Simulation summary

We ran DD-RSH-CAM on Zr on Bi's site in bismuthinite (Bi2S3) (Pnma) (site 4c at 0.01 0.25 0.17) (remark: further charges may be stable) and found that its trap level E$_t$ − E$_v$ (+1/+2) is 0.24 eV, its trap depth E$_c$ − E$_t$ (+1/+2) is 1.69 eV, its trap level E$_t$ − E$_v$ (-1/+1) is 1.91 eV and its trap depth E$_c$ − E$_t$ (-1/+1) is 0.02 eV.
When BiMgIrO$_6$ (P-31c, no. 163) is calculated with r2SCAN shifted to the HSE06 gap, the n$_∞$ is 4.34, the high-frequency dielectric constant ε$_∞$ is 18.8, the real refractive index (589 nm) is 3.04, the Δn(λ → ∞) is 2.046, the optical birefringence at 589 nm is 0.666 and the threshold energy for direct absorption of 1 per micrometer is 0.88 eV.
When ZrAsS (P4/nmm, no. 129) is calculated with r2SCAN+rVV10, the bulk modulus K is 124 GPa.
We ran r2SCAN meta-GGA on Pd$_8$AlGe$_2$ (C2/m, no. 12) and found that its Pd 4d electron count per atom (filled states) is 9.3, its centroid of the occupied Pd 4d PDOS (E$_F$ = 0) is -2.97 eV, its Al 3p electron count per atom (filled states) is 2.0, its centroid of the occupied Al 3p PDOS (E$_F$ = 0) is -3.52 eV, its Ge 4s electron count per atom (filled states) is 1.4 and its centroid of the occupied Ge 4s PDOS (E$_F$ = 0) is -9.40 eV.
We ran r2SCAN meta-GGA on dhcp Y (P63/mmc) and found that its lightness in the CIE L*a*b* color space is 77, its CIELAB red-green coordinate a* is -1, its CIELAB b* is 2 and its CIELAB chroma C* is 3.
When GdWO$_4$ (Cmmm, no. 65) is calculated with r2SCAN meta-GGA, the computed band gap is 0.00 eV.
We ran r2SCAN meta-GGA on Cr$_\text{Si}$ in non-crystalline SiN$_{1.333}$ (mean of the individual site values) (remark: the same calculation in HSE06 failed its lab check in oxides; a learned potential made the glass) and found that its trap level E$_t$ − E$_v$ (-1/0) is 1.47 eV and its trap level E$_t$ − E$_v$ (-2/-1) is 2.73 eV.
When ZrCo2Sn2 (Pmmn) is calculated with r2SCAN meta-GGA, the Zr 4d electron count per atom (filled states) is 3.2, the centroid of the occupied Zr 4d PDOS (E$_F$ = 0) is -2.50 eV, the Co 3d electron count per atom (filled states) is 8.0, the centroid of the occupied Co 3d PDOS (E$_F$ = 0) is -1.81 eV, the Sn 5s electron count per atom (filled states) is 1.4 and the centroid of the occupied Sn 5s PDOS (E$_F$ = 0) is -8.04 eV.
When the O-terminated PdCoO$_2$ (0001)–gold (111) interface is calculated with r2SCAN+rVV10, the work of separation W$_{sep}$ is 1.74 J m-2, the work of adhesion W$_{ad}$ (at most 2γ_metal) is 1.74 J m-2 and the interface distance d$_{int}$ is 2.28 Å.
We ran r2SCAN + SOC on TaNi5Rh2 (Pbam) and found that its magnetization due to electron spin is 0.39 T.
We ran r2SCAN+rVV10 on RbLiAc$_2$S$_4$ (Cmcm, no. 63) and found that its computed band gap is 2.52 eV.
When the (100) surface of TiNi2Al5 (I4/mmm) (5.9 Å film) is calculated with HSE12s, the workfunction is 4.56 eV.
We ran r2SCAN shifted to the HSE06 gap on BiScTeO6 (P-31c) and found that its n$_∞$ is 2.10, its high-frequency dielectric constant ε$_∞$ is 4.42, its real refractive index (589 nm) is 2.16, its Δn(λ → ∞) is 0.044, its optical birefringence at 589 nm is 0.042 and its Abbe number (ν$_d$) is 24.
When MgHf$_5$Rh$_6$ (Immm, no. 71) is calculated with r2SCAN meta-GGA, the Drude plasma energy ħΩ_p is 3.94 eV, the rms band velocity at the Fermi level is 4.10 ×10⁵ m/s, the electrical resistivity times electron MFP is 14.0 ×10⁻¹⁶ Ω m², the lowest Drude plasma frequency is 2.83 eV, the largest intraband plasma frequency is 4.66 eV and the resistivity–mean free path product along the best axis is 10.5 ×10⁻¹⁶ Ω m².
When Cu$_2$Pt(NH$_3$)$_2$(CN)$_6$ (P-3m1, no. 164) is calculated with r2SCAN+rVV10 (remark: without LO-TO splitting), the top zone-centre optical mode is 3561 cm-1.
When Ca$_6$CuSb$_2$ (P-62m, no. 189) is calculated with r2SCAN+rVV10, the real permittivity ε′ at 633 nm is -2.6 and the imaginary permittivity ε″ at 633 nm is 8.1.
We ran r2SCAN+U on MgCrP$_2$O$_7$ (P-1, no. 2) and found that its T$_{CW}$ is 0.88 K.
When La$_3$ScTe$_4$ (Cmmm, no. 65) is calculated with r2SCAN+rVV10, the density of states at the Fermi energy including spin-orbit interaction is 0.70 per eV per atom.
When gold (110) on a SiGe (110) substrate is calculated with r2SCAN+rVV10, the shortest film–substrate distance is 2.36 Å and the interface dipole barrier is 0.0686 eV.
When V$_\text{B}$ in PbB$_4$O$_7$ (Pmn2$_1$, no. 31) (4b (0.25, 0.82, 0.97)) is calculated with r2SCAN with HSE06 band edges (remark: further charges may be stable), the emission FWHM at 300 K for electron capture in charge state -2 is 0.75 eV.
When SrEu2(AsO4)2 (R-3m) is calculated with r2SCAN meta-GGA, the net spin moment is 1.08 μ_B/atom.
When CsRbTl2Br4 (P2/m) is calculated with r2SCAN+rVV10, the m$_e$* (DOS) is 0.47 m_0, the N$_c$ at 300 K is 8.2e+18 cm^-3, the energy difference between the first and second conduction bands is 0.66 eV, the m$_h$* is 2.0 m_0, the hole DOS effective mass is 2.9 m_0 and the N$_v$ at 300 K is 1.2e+20 cm^-3.
We ran r2SCAN meta-GGA on Li$_2$MnS$_3$ (C2/m, no. 12) and found that its electron effective mass along an axis tilted 12 degrees from [101] is 1.0 m_0, its electron effective mass m$_e$* along the b direction is 1.3 m_0 and its electron effective mass along an axis tilted 10 degrees from [10−1] is 2.2 m_0.
When ErCrTeO6 (P-31c) is calculated with r2SCAN+U, the average phonon frequency of the Er atoms is 125 cm-1, the average phonon frequency of the Cr atoms is 334 cm-1, the average phonon frequency of the Te atoms is 264 cm-1 and the average phonon frequency of the O atoms is 476 cm-1.